Calculated properties

Calculations on La2Cu3ZnGe4 (P-4m2) with r2SCAN yield a volume of the unit cell of 184.1 Å³ and a number of formula units Z of 1.
Calculations on CSi2 (P3m1) with LAK yield a volume of the conventional unit cell of 78.84 Å³, a number of atoms in the cell of 6 and a volume per atom of 13.14 Å³.
With r2SCAN, we obtain for V3Fe8Al (P3m1) a unit cell volume of 152.4 Å³, a number of formula units Z of 1 and a volume per atom of 12.70 Å³.
With PBEsol, we obtain for Na2CdSnSe4 (I-4) a unit-cell volume of 481.9 Å³ and a number of formula units Z of 2.
With PBEsol, we obtain for ZrNbCN (P4/mmm) a unit cell volume (4 atoms) of 45.71 Å³.
With r2SCAN, we obtain for MgYZnGa (F-43m) a unit-cell volume (Z = 4) of 319.4 Å³ and a volume per atom of 19.97 Å³.
With optB88-vdW, we obtain for Ga2Se2Te (R3m) a unit-cell volume (hexagonal axes, Z = 3) of 371.8 Å³.
Calculations on CaNdSc4O8 (P21/c) with r2SCAN yield a cell volume V of 673.1 Å³ and a number of formula units Z of 4.
Calculations on indium nitride (InN) (F-43m) with PBE yield a unit cell volume (Z = 4) of 128.9 Å³ and a volume per atom of 16.11 Å³.
Calculations on NbTeI3 (P2/c) with r2SCAN+D3(BJ) yield a unit cell volume (20 atoms) of 716.4 Å³.
With r2SCAN+rVV10, we obtain for Ag2MgSnS4 (P2/m) a conventional cell volume (8 atoms) of 151.9 Å³.
Calculations on Nb3AsP2 (Imm2) with PBE yield a unit-cell volume (Z = 4) of 396.9 Å³.
Calculations on Ti3Pd3Ge2Si (P-62m) with SevenNet-l3i5 (machine-learned potential) yield a unit cell volume (Z = 1) of 139.7 Å³.
With HSE06, we obtain for Sr3NbN3 (Cmcm) a cell volume V (Z = 4) of 561.4 Å³ and a volume per atom of 20.05 Å³.
Calculations on RbSr2TaO5 (Immm) with PBEsol yield a volume of the unit cell of 286.4 Å³, a number of atoms in the cell of 18 and a volume per atom of 15.91 Å³.
Calculations on PbBeO2 (Pca21) with r2SCAN+rVV10 yield a unit cell volume of 236.8 Å³ and a number of atoms in the cell of 16.